Simulation summary

* K3Mg2ZnAs3O12 (space group C2): PBEsol unit cell volume 733.3 Å³, number of atoms in the cell 42, volume per atom 17.46 Å³
* Ni2HfGe2 (space group I4/mmm, No. 139): r²SCAN+rVV10 cell volume (Z = 2) 143.1 Å³